First-principles data

When K_Ba in norsethite BaMg(CO3)2 (R-3c) (in the growth that favours it most) is calculated with r2SCAN with HSE06 band edges (remark: further charges may be stable), the defect formation energy at the valence band maximum (q = 0) is 0.74 eV and the defect formation energy at the valence band maximum (q = -1) is 2.22 eV.